InAlAsSb (No. 25) | PET-OMAD-S (machine-learned potential) | unit cell volume (4 atoms): 113.8 Å³